DFT results

At the r2SCAN + SOC level, holes in KSe3 (C2) (remark: The undoped crystal's own electrons and holes change the coefficient by 10 μV/K or more up to 10¹⁸ per cm³ at 600 K and up to 10¹⁹ at 900 K, and the second set's often at heavier doping and lower temperature too. Those values, of which some even have their sign reversed, hang on the gap, and on giving electrons and holes the same relaxation time. r2SCAN usually makes a gap too narrow. HSE06 gives these bands a gap of 1.12 eV) shows a Seebeck coefficient at 900 K and a carrier concentration of 1e+19 cm⁻³ of 337 μV K⁻¹, a Seebeck coefficient at 900 K and a carrier concentration of 1e+20 cm⁻³ of 252 μV K⁻¹ and a Seebeck coefficient at 900 K and a carrier concentration of 1e+21 cm⁻³ of 100 μV K⁻¹.
According to r2SCAN+rVV10, BiSe₂ (bismuth selenide) (C2/m) has a B/G of 2.04, a longitudinal speed of sound of 2.65 km s⁻¹, a vt of 1.44 km s⁻¹, a mean sound speed of 1.61 km s⁻¹, a θD of 158 K and a minimum phonon thermal conductivity of 0.34 W m⁻¹ K⁻¹.
According to r²SCAN, Na₃Cd₂OsO₆ (sodium cadmium osmium oxide) (C2/m) has a magnitude of the spin contribution to the osmium magnetic moment in the presence of SOC of 1.37 μB.
According to r²SCAN, scheelite-type LiScF₄ has a Vzz at the Li nucleus of 0.145 ×10²¹ V/m², an EFG asymmetry (Li) of 0.00, a magnitude of e²qQ/h at the Li site of 0.140 MHz, a frequency of the uppermost Li NQR line of 0.070 MHz, a Vzz at the Sc nucleus of 0.072 ×10²¹ V/m² and an EFG asymmetry (Sc) of 0.00.
At the r2SCAN+rVV10 level, the cubic RuAl (100)/orthorhombic AgCu₂PS₄ (010) interface (remark: this method failed a lab check: work of separation) shows an ideal work of separation of 3.12 J/m².
At the HSE06+D3(BJ) level, a slab model of the (001) surface of Se (thickness ~11 Å, S replacing the outermost Se atoms) shows an electron work function of 4.84 eV.
According to HSE06, Ti₃O₅ (titanium oxide) (C2/m) has a max abs(m) in Ti atomic spheres of 0.60 μB.
At the PET-OMat-S (machine-learned potential) level, Hf2Ta2CN2 (Imm2) shows a lowest zone-center optical phonon frequency (negative if imaginary) of 116.9 cm-1.
According to r²SCAN, NaTbGeO4 (Pnma) (at 300 K) has a κL along a of 3.4 W m⁻¹ K⁻¹, a κ_lat (b axis) of 5.3 W m⁻¹ K⁻¹ and a lattice thermal conductivity along the c axis of 3.9 W m⁻¹ K⁻¹.
According to r2SCAN+rVV10, Ni(001) on MgO(001) (rock salt structure) has an interlayer distance at the interface of 2.35 Å.
At the PBEsol level, Sc2SnSeS3 (Cm) shows a bulk modulus B of 52 GPa.
At the r2SCAN+rVV10 and r2SCAN level, Ag2MgSnTe4 (I-42m) shows a maximum TSM electromechanical coupling k² of 0.5 %, a maximum effective transverse piezoelectric stress constant of a clamped thin film of 0.11 C m⁻² and a largest energy harvesting figure of merit e31,f²/ε of 0.1 GPa.